First-principles data

r²SCAN predicts that recoil-free γ-ray resonance absorption by iridium-193 in Sc₂Rh₄Ir₂B [I4/mmm] has an isomer shift against Ir metal (Ir) of 0.74 mm/s.
r²SCAN gives Na4BaGe2Si10B2O30 [P-1] a bulk modulus of 92 GPa.
r2SCAN+rVV10 gives C12H9BrCl2N2O4 [P-1] an electrons per atom (filled shells, C 2p) of 2.5, a band centre from the valence band top (filled shells, C 2p) of -5.28 eV, an electrons per atom (filled shells, H 1s) of 0.6, a band centre from the valence band top (filled shells, H 1s) of -5.77 eV, an electrons per atom (filled shells, O 2p) of 4.4 and a band centre from the valence band top (filled shells, O 2p) of -3.97 eV.
r2SCAN+rVV10 gives K₂MnTiS₄ [Fddd] an energy above hull of 51 meV/atom, a cohesive energy of 4.24 eV/atom and a density of 2.42 g/cm³.
r²SCAN predicts that Sr₂CuF₈ [P1̄] has an energy above hull of 87 meV/atom, a cohesive energy of 4.16 eV/atom and a density of 4.32 g/cm³.
r²SCAN predicts that an Ag atom occupying an Al lattice site (next to 8 Al and 4 Ti) in HfGa2-type TiAl₂ (1/16 substitution) has a lattice constant a of 3.950 Å, a lattice constant c of 24.28 Å, a mean distance from the doped site to its 12 nearest neighbours of 2.824 Å and a change in volume per atom of 0.511 %.
r²SCAN predicts that β-MoB2 [R-3m] has a resistivity times mean free path along worst axis of 10.4 ×10⁻¹⁶ Ω m².
r2SCAN+rVV10 with HSE06 band edges gives P63/mmc RhTe(10-10) on F-43m SiGe(110) (remark: this method failed a lab check: a barrier's change between two metals on one substrate) an electron barrier of 0.813 eV and a hole barrier of 0.195 eV.